## TiTaNbW in F-43m
r2SCAN results
Fermi-level density of states g(EF) in the presence of SOC: 1.12 per eV per atom
binding energy per atom relative to free atoms (SOC included): 6.53 eV atom⁻¹

## TaNiAs2 in P-3m1
r2SCAN results
Fermi-level density of states g(EF) in the presence of SOC: 0.50 per eV per atom

## UTiSe4 in P2/m
r2SCAN+rVV10 results
Fermi-level density of states g(EF) in the presence of SOC: 0.46 per eV per atom

## NaPu5Br12 in C2/m
r2SCAN+rVV10 results
Fermi-level density of states g(EF) in the presence of SOC: 0.76 per eV per atom

## TaCu2Zn in P4/mmm
r2SCAN results
Fermi-level density of states g(EF) in the presence of SOC: 0.62 per eV per atom
binding energy per atom relative to free atoms (SOC included): 4.20 eV atom⁻¹

## Mn2TiTe6 in C2/m
r2SCAN+rVV10 results
Fermi-level density of states g(EF) in the presence of SOC: 0.43 per eV per atom

## YRh5SnP2 in P4/mmm
r2SCAN results
Fermi-level density of states g(EF) in the presence of SOC: 0.30 per eV per atom

## VWAsP in Pmn21
r2SCAN results
Fermi-level density of states g(EF) in the presence of SOC: 0.43 per eV per atom

## NbFePt6 in P4/mmm
r2SCAN results
Fermi-level density of states g(EF) in the presence of SOC: 0.47 per eV per atom
binding energy per atom relative to free atoms (SOC included): 5.72 eV atom⁻¹

## V2WCr2 in Cmcm
r2SCAN results
Fermi-level density of states g(EF) in the presence of SOC: 0.73 per eV per atom
binding energy per atom relative to free atoms (SOC included): 4.73 eV atom⁻¹

## SrIrO3 in R-3c
r2SCAN results
Fermi-level density of states g(EF) in the presence of SOC: 0.31 per eV per atom

## Hf2Pt2CuZn in Ibam
r2SCAN results
Fermi-level density of states g(EF) in the presence of SOC: 0.43 per eV per atom
binding energy per atom relative to free atoms (SOC included): 5.43 eV atom⁻¹

## Sr2BiSnSe5 in Cmc21
r2SCAN+rVV10 results
Fermi-level density of states g(EF) in the presence of SOC: 0.18 per eV per atom

## CoIr3 in Imm2
r2SCAN results
Fermi-level density of states g(EF) in the presence of SOC: 0.75 per eV per atom
binding energy per atom relative to free atoms (SOC included): 5.95 eV atom⁻¹

## Sc2WRuC3 in Cm
r2SCAN results
Fermi-level density of states g(EF) in the presence of SOC: 0.34 per eV per atom
binding energy per atom relative to free atoms (SOC included): 6.83 eV atom⁻¹

## Sr3Pb3Cu3O8Cl in Pm
r2SCAN+U+rVV10 results
Fermi-level density of states g(EF) in the presence of SOC: 0.06 per eV per atom